Calculated properties

| Compound | Symmetry | Functional | Remark | Result | experiment |
|---|---|---|---|---|---|
| a-Ge0.15Se0.85 | - | r2SCAN+rVV10 | a learned potential made the glass | material density 4.236 g/cm3; E 13.962 GPa; CN_avg 2.303; average bond length d_avg 2.373 Å; per-atom formation energy -0.045 eV atom⁻¹ | - |
| YZrInGa | P4mm | r²SCAN | - | D_calc 6.853 g/cm3; average nearest-neighbor distance 3.034 Å; length of lattice vector a 3.221 Å; lattice parameter c 8.518 Å; ⟨d⟩ from the Y site to its 12 NNs 3.198 Å | - |
| inverse perovskite Eu3SnO | - | r²SCAN | - | D_calc 7.82 g/cm3; energy above the lowest-energy combination of other phases -83 meV atom⁻¹; E_coh 4.27 eV atom⁻¹; density of states at the Fermi level 0.46 per eV per atom | - |
| a-SiBOxNy (Si:B = 86:14, O:N = 21:79) | - | r2SCAN+rVV10 | a learned potential made the glass | material density 2.893 g/cm3; E 215.523 GPa; average coordination number of the cations 3.876; average bond length d_avg 1.694 Å; per-atom formation energy -1.364 eV atom⁻¹ | - |
| Zr2TiO3 | P-62m, no. 189 | r2SCAN+U | - | D_calc 6.32 g/cm3; energy above the lowest-energy combination of other phases 100 meV atom⁻¹; density of states at the Fermi level 0.03 per eV per atom | - |
| In2GeTe3 | Imm2, no. 44 | r²SCAN | - | D_calc 6.41 g/cm3; energy above the lowest-energy combination of other phases 128 meV atom⁻¹; E_coh 2.83 eV atom⁻¹; density of states at the Fermi level 0.31 per eV per atom | - |
| rock-salt ZnO | - | r2SCAN+rVV10 | - | D_calc 7.02 g/cm3; energy above the lowest-energy combination of other phases 76 meV atom⁻¹; E_coh 3.86 eV atom⁻¹ | density 6.91 g/cm³ (rock salt); ZnO (P63mc): cohesive energy 174 kcal/mol |
| In2Ga5N6Sb | R3m | r²SCAN | - | D_calc 6.243 g/cm3; average nearest-neighbor distance 2.028 Å; length of lattice vector a 3.274 Å; lattice parameter c 67.42 Å; ⟨d⟩ from the N site to its 4 NNs 2.013 Å | - |